DFT results

formula & method & remark & result \\
\hline
InBi(102)/Ru(0001), lattice match 2 & r2SCAN+rVV10 & - & work of separation W$_{sep}$ 2.39 J/m^2; minimum atom–atom distance between film and substrate 2.71 Å; Φ(InBi) − Φ(Ru) -1.07 eV \\
P21 Te2O5(001) on I4/mmm KAgO(110) & r2SCAN+rVV10 & - & work of separation W$_{sep}$ 0.430 J/m^2; minimum atom–atom distance between film and substrate 2.48 Å \\
CuS(0001)/HfN(100), lattice match 2 & r2SCAN+rVV10 & - & work of separation W$_{sep}$ 3.77 J/m^2; minimum atom–atom distance between film and substrate 2.41 Å; Φ(CuS) − Φ(HfN) 1.38 eV \\
polar orthorhombic hafnia-type HfO$_{2}$(210)–Rh(111) interface & r2SCAN+rVV10 & this method failed a lab check: a work of adhesion's change between two substrates & work of separation W$_{sep}$ 1.46 J/m^2; effective work of adhesion min(W$_{sep}$, 2γ_metal) 1.46 J/m^2; equilibrium wetting angle θ$_{eq}$ 117 deg \\
Ga$_{3}$PO$_{7}$(11$\bar{2}$0)/ScN(100) & r2SCAN+rVV10 & - & work of separation W$_{sep}$ 1.90 J/m^2; minimum atom–atom distance between film and substrate 1.90 Å; interfacial dipole shift 1.90 eV \\
NbIr$_{3}$(100)/CdO(100) & r2SCAN+rVV10 & this method failed a lab check: work of separation & work of separation W$_{sep}$ 2.40 J/m^2 \\
TiSe$_{2}$(0001)/ZnSiO$_{3}$(010) & r2SCAN+rVV10 & this method failed a lab check: work of separation & work of separation W$_{sep}$ 0.28 J/m^2 \\
P21/m HfTe3(001) on Cmcm TiSi2(021) & r2SCAN+rVV10 & - & work of separation W$_{sep}$ 0.520 J/m^2; minimum atom–atom distance between film and substrate 2.69 Å; Φ(HfTe$_{3}$) − Φ(TiSi$_{2}$) 0.167 eV \\
rock salt-type TaN(001)–CuPd(110) interface & r2SCAN+rVV10 & - & work of separation W$_{sep}$ 2.88 J/m^2; effective work of adhesion min(W$_{sep}$, 2γ_metal) 2.88 J/m^2; equilibrium wetting angle θ$_{eq}$ 61.4 deg; interface distance d$_{int}$ 2.13 Å \\
BaI$_{2}$(101)/Ge$_{4}$As$_{2}$Te$_{7}$(0001) & r2SCAN+rVV10 & - & work of separation W$_{sep}$ 0.24 J/m^2; minimum atom–atom distance between film and substrate 3.48 Å; interfacial dipole shift 0.56 eV \\
Au(100)/Na$_{3}$Sb(0001), lattice match 3 & r2SCAN+rVV10 & this method failed a lab check: work of separation & work of separation W$_{sep}$ 0.996 J/m^2 \\
CdF$_{2}$(111)/MgGeO$_{3}$(11$\bar{1}$) & r2SCAN+rVV10 & - & work of separation W$_{sep}$ 1.08 J/m^2; minimum atom–atom distance between film and substrate 1.96 Å; interfacial dipole shift -0.356 eV \\